Calculated properties

r²SCAN+rVV10 predicts that a (022̄1)-oriented diindium selenide surface in P3̄m1 has a surface energy per unit area of 0.4 J/m^2. r2SCAN predicts that a (101̄1)-oriented Pt₇IrO₁₅F surface in P3₂ has a surface energy per unit area of 1.5 J/m^2. r2SCAN predicts that a (010)-oriented In₅S₇ surface in C2/m (In₅S₇ termination above In₅S₇) has a surface energy per unit area of 0.5 J/m^2. r2SCAN predicts that a (100)-oriented Na₃B₅O₈S surface in P2₁/c has a surface energy per unit area of 0.4 J/m^2. r²SCAN+rVV10 predicts that the (10-2) surface of Ag2Sn2Te3 in P21/c has a surface energy per unit area of 0.4 J/m^2. r2SCAN gives the (10-11) surface of Mn3Ru2Si3 in P63/mcm a surface energy per unit area of 1.5 J/m^2. r²SCAN+rVV10 predicts that the (201) surface of Rb2Te3 in Pnma has a surface energy per unit area of 0.2 J/m^2. r2SCAN predicts that the (001) surface of Sc2ZrN3 in Immm (14.3 Å film) has a surface energy per unit area of 2.8 J/m^2. r²SCAN+rVV10 predicts that a (101̄0)-oriented TiCu₃Al₂ surface in P6₃/mmc (film thickness 3.5 Å) has a surface energy per unit area of 2.1 J/m^2. r2SCAN predicts that a (010)-oriented Ho₂FeC₄ surface in Ibam (Ho termination above C) has a surface energy per unit area of 1.0 J/m^2. PBEsol predicts that a (110)-oriented BaSr₃Cu₂ surface in C2/m (film thickness 4.2 Å) has a surface energy per unit area of 0.5 J/m^2. r2SCAN gives the (104) surface of Sc5MgIn2 in Amm2 a surface energy per unit area of 1.2 J/m^2. HSE06 gives a (110)-oriented Mn₂Fe₃Co₂ surface in C2/m (film thickness 3.8 Å) (remark: doubtful: it includes the strain energy of another functional's geometry) a surface energy per unit area of 1.9 J/m^2. PBEsol predicts that the (100) surface of HfRh2Al5 in I4/mmm (4.1 Å film) has a surface energy per unit area of 2.1 J/m^2. r2SCAN predicts that a (112̄0)-oriented InAl₂BAs₄ surface in R3m (film thickness 5.9 Å) has a surface energy per unit area of 0.5 J/m^2. r2SCAN predicts that the (001) surface of Ti4GaS8 in F-43m (14.8 Å film) has a surface energy per unit area of 0.3 J/m^2.